Calculated properties

| formula | space group | case | method | remark | result | experiment |
|---|---|---|---|---|---|---|
| N₃Ta₂W | No. 190 | on the lattice of Ta2NbN3 | OFR2 | - | near-Fermi-level density of states (DOS, window half-width ≈ 0.4 eV) 0.382 states/eV per atom | - |
| orthorhombic Cu2GeSe3 | Imm2 | - | DFT (PBEsol) | doubtful: it relaxed to a cell whose proportions differ from the given one's by over 8% | near-Fermi-level density of states (DOS, window half-width ≈ 0.4 eV) 0.199 states/eV per atom | - |
| AgLa₂Si₂ | No. 12 | - | r²SCAN-L | - | near-Fermi-level density of states (DOS, window half-width ≈ 0.4 eV) 0.646 states/eV per atom | - |
| Fe5S6 | P-31c | - | r2SCAN meta-GGA | - | near-Fermi-level density of states (DOS, window half-width ≈ 0.4 eV) 0.742 states/eV per atom | - |
| Au₂CaMg | No. 123 | point defect Mg(Ca)⁰, 32-atom cell | DFT (PBEsol) | - | near-Fermi-level density of states (DOS, window half-width ≈ 0.4 eV) 0.381 states/eV per atom | - |
| Pt4CoCuAl6 | I4/mmm | -0.5% biaxial strain in the (001) plane | r2SCAN meta-GGA | - | near-Fermi-level density of states (DOS, window half-width ≈ 0.4 eV) 0.339 states/eV per atom; strain energy E_s 0.200 meV per atom; average in-plane stress (tensile positive) -0.630 GPa | - |
| AsBaSc | No. 129 | point defect Pb(As), 1 in 8 | HSE06 hybrid DFT | - | near-Fermi-level density of states (DOS, window half-width ≈ 0.4 eV) 0.613 states/eV per atom | - |
| L10 RhMn | P4/mmm | on the lattice of PtMn | MS2 | - | near-Fermi-level density of states (DOS, window half-width ≈ 0.4 eV) 1.187 states/eV per atom; highest spin magnetic moment among all atomic sites 3.680 Bohr magnetons | unstrained RhMn (tetragonal CuAu (L1_0) type, P4/mmm): ordered moment = 2.3 μB (for Mn, 77 K, neutron diffraction) |
| CrMo₂N₆Nb₃ | No. 12 | - | r2SCAN meta-GGA | not the ground state; doubtful | near-Fermi-level density of states (DOS, window half-width ≈ 0.4 eV) 0.441 states/eV per atom | - |
| O₈Pt₃ | No. 148 | - | PBEsol+SOC | - | near-Fermi-level density of states (DOS, window half-width ≈ 0.4 eV) 0.622 states/eV per atom | - |
| Hf2Zr4Ni5Ru | I4mm | - | r2SCAN meta-GGA | - | near-Fermi-level density of states (DOS, window half-width ≈ 0.4 eV) 0.937 states/eV per atom; max. Γ phonon freq. (computed cell) 215.6 cm^-1 | - |
| Ge₃Si₁₀Sn | No. 160 | -1% biaxial strain in the (0001) plane | GFN1-xTB (tight binding) | - | near-Fermi-level density of states (DOS, window half-width ≈ 0.4 eV) 0.109 states/eV per atom | - |
| InScTe₂ | No. 160 | - | DFT-LDA | doubtful: the average over energy may be far from the value at the Fermi level itself, and can even change the other way | near-Fermi-level density of states (DOS, window half-width ≈ 0.4 eV) 0.238 states/eV per atom | - |
| HfPRh | No. 62 | - | r²SCAN+SOC | - | near-Fermi-level density of states (DOS, window half-width ≈ 0.4 eV) 0.191 states/eV per atom | - |
| Au₂Mg₄Ni | No. 166 | - | TASK | - | near-Fermi-level density of states (DOS, window half-width ≈ 0.4 eV) 0.322 states/eV per atom | - |
| Co₂FeMnNi₄ | No. 115 | point defect Li(Mn), 1 in 4 | r²SCAN+rVV10 | - | near-Fermi-level density of states (DOS, window half-width ≈ 0.4 eV) 0.661 states/eV per atom; spin polarization around the Fermi energy -53.30 %; total magnetic moment per cell 46.58 Bohr magnetons; highest spin magnetic moment among all atomic sites 3.549 Bohr magnetons | - |
| Au₆Mn₅ | No. 71 | at 4 GPa | DFT (PBEsol) | - | near-Fermi-level density of states (DOS, window half-width ≈ 0.4 eV) 0.563 states/eV per atom; spin polarization around the Fermi energy 2.74 %; highest spin magnetic moment among all atomic sites 3.687 Bohr magnetons | - |
| InPtSi | No. 129 | - | r²SCAN-L | - | near-Fermi-level density of states (DOS, window half-width ≈ 0.4 eV) 0.336 states/eV per atom | - |
| Au₄Cu₂Sr₃ | No. 12 | point defect Oᵢ⁰, 27-atom cell | r2SCAN meta-GGA | - | near-Fermi-level density of states (DOS, window half-width ≈ 0.4 eV) 0.324 states/eV per atom | - |
| AlB2-type NbB2 | P6/mmm | Y substituting for Nb, 6.25% Y | HSE06 hybrid DFT | - | near-Fermi-level density of states (DOS, window half-width ≈ 0.4 eV) 0.265 states/eV per atom | - |
| PdZn3 | I4/mmm | - | DFT (PBEsol) | - | near-Fermi-level density of states (DOS, window half-width ≈ 0.4 eV) 0.234 states/eV per atom | - |
| Ti5Te4 | I4/m | - | rVV10 | - | near-Fermi-level density of states (DOS, window half-width ≈ 0.4 eV) 0.918 states/eV per atom | - |
| Au₃PtY₄ | No. 25 | point defect Cu(Au) (site 1 of 3), 1 in 12 | DFT (PBEsol) | - | near-Fermi-level density of states (DOS, window half-width ≈ 0.4 eV) 0.667 states/eV per atom | - |
| CuPtSb | No. 216 | point defect V(Pt)⁰, 24-atom cell | vdW-DF-C09 | - | near-Fermi-level density of states (DOS, window half-width ≈ 0.4 eV) 0.492 states/eV per atom | - |